DFT results

With r²SCAN, we obtain for CaSc4Cu5 (space group P4/mmm) a L* of 71, a CIE a* of 7, a CIE b* of 16 and a chroma (C*ab) of 17.
Calculations on V4Mo5Cr (space group P4/mmm) with r²SCAN yield a L* of 82, a CIE a* of 0.00, a CIE b* of 2 and a chroma (C*ab) of 2.
Calculations on Y3Ru3InGa8 (space group Pm-3m) with r²SCAN yield a L* of 78, a CIE a* of -2, a CIE b* of 3 and a chroma (C*ab) of 4.
With r²SCAN, we obtain for Nb2Pd9Au (space group P4/mmm) a L* of 84, a CIE a* of 0.00, a CIE b* of 3 and a chroma (C*ab) of 3.
Calculations on Sc4FeGa12 (space group Im-3m) with r²SCAN yield a L* of 80, a CIE a* of 1, a CIE b* of -1 and a chroma (C*ab) of 1.
Calculations on Mg2Co5AlB2 (space group P4/mbm) with r²SCAN yield a L* of 74, a CIE a* of 2, a CIE b* of 2 and a chroma (C*ab) of 3.
With r²SCAN, we obtain for Sc6Ni2Ga (space group Immm) a L* of 78, a CIE a* of 0.00, a CIE b* of 5 and a chroma (C*ab) of 5.
Calculations on Ca8PtAg2 (space group C2/m) with r²SCAN yield a L* of 84, a CIE a* of -2, a CIE b* of 9 and a chroma (C*ab) of 9.
With r²SCAN, we obtain for La3Rh2 (space group P-3m1) a L* of 76, a CIE a* of 0.00, a CIE b* of 1 and a chroma (C*ab) of 1.
Calculations on Sc8C3N (space group R-3m) with r²SCAN yield a L* of 63, a CIE a* of 10, a CIE b* of 5 and a chroma (C*ab) of 11.
With r²SCAN, we obtain for Ca4Cu (space group C2/m) a L* of 89, a CIE a* of -2, a CIE b* of 11 and a chroma (C*ab) of 11.
Calculations on Mg4Ir7As6 (space group Im-3m) with r²SCAN yield a L* of 75, a CIE a* of -1, a CIE b* of 8 and a chroma (C*ab) of 8.